Computed values

Tm3CrO6 [R-3] was studied in r2SCAN+U (remark: 4f moments left out; the magnetic order is undecided), where its magnetic moment equals 3.0 μB per formula unit.